DFT results

Calculations on In (space group Fddd) with r2SCAN yield an E_coh per atom of 2.40 eV per atom, a DOS(E_F) of 0.41 per eV per atom, a γ_bare of 0.96 mJ/(mol K²) and a calculated density of 7.23 g cm⁻³. Measurements on In (I4/mmm) find a cohesive energy of 243.3 kJ/mol (standard enthalpy of atomisation). Measurements on In (face-centred tetragonal, I4/mmm) find a density of 7.3 g/cm³ (293.2 K). Measurements on In (tetragonal, I4/mmm) find a Sommerfeld coefficient of 1.6 mJ/(mol K²). With r2SCAN, we obtain for amorphous Zr₅₂.₅Cu₁₇.₉Ni₁₄.₆Al₁₀Ti₅ alloy (remark: a learned potential made the glass) a vibrational entropy S_vib at 300 K of 4.28 k_B per atom and a zero-point vibrational energy of 29.2 meV atom⁻¹. With r2SCAN, we obtain for InPd₆Sr₂ (space group C2/m) an energy above hull (E_hull) of 61 meV atom⁻¹, an E_coh per atom of 3.97 eV per atom, a DOS(E_F) of 0.32 per eV per atom, a γ_bare of 6.84 mJ/(mol K²) and a calculated density of 8.48 g cm⁻³. Calculations on PdPt (space group P6₃/mmc) (constrained to the PtAu lattice) with PBEsol+DMFT yield an electronic specific heat coefficient of 9.710 mJ/(mol K²). With PBEsol+DMFT, we obtain for CoFeS₂ (space group P4̄m2) (constrained to the MnCoS₂ lattice) an electronic specific heat coefficient of 6.864 mJ/(mol K²). With PBEsol+DMFT, we obtain for NiTi₂ (space group I4/mcm) an electronic specific heat coefficient of 11.319 mJ/(mol K²). With r2SCAN+rVV10, we obtain for La₆Sb₂Te₃S (space group C2/m) an energy above hull (E_hull) of 27 meV atom⁻¹, an E_coh per atom of 5.31 eV per atom, a DOS(E_F) of 0.36 per eV per atom, a γ_bare of 10.3 mJ/(mol K²), a calculated density of 6.31 g cm⁻³ and a formation energy E_f calculated with spin–orbit coupling (SOC) of -1.842 eV per atom. With a learned potential, harmonic, on a structure that the potential relaxed and DFT didn't, we obtain for ordered ZrSe₁.₅S₁.₅ (space group Pm) an edge ratio ν_high/ν_low of the lowest-lying vibrational band gap predicted by an ML potential (1 for a gapless spectrum) of 1.16, a vibrational zero-point energy calculated with a machine learning force field of 37.6 meV atom⁻¹ and a MLIP vibrational entropy S_vib at 298 K of 121.6 J/(mol K). Calculations on Fe₂YB₂ (space group I4/mmm) (double counting: fixed, bands: pbesol, kelvin: 600) with PBEsol+DMFT at 600 K with a fixed double counting yield a magnetic-ion PDOS normalized to the total DOS at the poorer DMFT gap edge (0 when the gap is absent or determined by a wide band) of 0.00 % and an electronic heat capacity coefficient by DMFT of 33.0 mJ/(mol K²). Calculations on BiIn₂Ni₂Au₂Sb (space group Pm) with PBEsol+DMFT yield an electronic specific heat coefficient of 12.752 mJ/(mol K²). With r2SCAN, harmonic, at constant volume, we obtain for Cu₈Si (space group Fm3̄m) a C_v (r2SCAN, harmonic, T = 298 K) of 210.6 J/(mol K). Calculations on ordered Mg₀.₂₅Zn₀.₇₅S (space group Pm) with r2SCAN yield a C_v(50 K) of 11.0 J/(mol K), a C_v(100 K) of 24.6 J/(mol K), a C_v(200 K) of 39.6 J/(mol K), a C_v(298 K) of 44.6 J/(mol K), a C_v(600 K) of 48.4 J/(mol K) and a C_v(1000 K) of 49.4 J/(mol K). Calculations on LaCoSi2 (space group R-3m) with r2SCAN yield an energy above hull (E_hull) of 0.0 meV atom⁻¹, an E_coh per atom of 5.20 eV per atom, a DOS(E_F) of 0.42 per eV per atom, a γ_bare of 4.00 mJ/(mol K²) and a calculated density of 5.88 g cm⁻³. With r2SCAN, we obtain for MnNi6Zn (space group P-6m2) an energy above hull (E_hull) of 41 meV atom⁻¹, an E_coh per atom of 4.20 eV per atom, a DOS(E_F) of 0.61 per eV per atom, a γ_bare of 11.60 mJ/(mol K²) and a calculated density of 8.80 g cm⁻³. Calculations on Cu₁₀Sn₃ with 2/6 substitution of Sn atoms by Al with r2SCAN yield a relative formation volume of -6.41 %, a ΔH_f of -0.0523 eV/atom and an energy above the convex hull of competing phases of 0.026 eV/atom. With PBEsol+DMFT, we obtain for MoHf₄ (space group C2/m) an electronic specific heat coefficient of 12.825 mJ/(mol K²).